Computed values

C₄₈H₂₀Cl₄ (#2)
functional: rVV10
longest H–X distance (X = first-shell neighbor): 1.091 Å